crystal & symmetry & theory & cell volume [Å³] & number of formula units Z \\
\hline
TaNbN2 & Imm2 & TPSS & 88.16 & 2 \\